Calculated properties

With DFT-r2SCAN, we obtain for Ti2NbIr (Fm-3m) a hull distance of 49 meV atom⁻¹, an atomization energy per atom of 6.28 eV per atom, a N(EF) of 1.07 per eV per atom, an unrenormalised electronic heat capacity coefficient of 10.12 mJ/(mol K²), a density of 10.13 g/cm3 and a heat of formation with spin-orbit effects included of -0.556 eV per atom.